DFT results

We ran PBEsol on Zr3Nb5Pd2 in Amm2 (remark: doubtful: the cell and its end members may not have kept one structure) and found that its energy of mixing from Nb4Pd and Zr4Pd in the Fmmm structure is 76.29 meV/atom.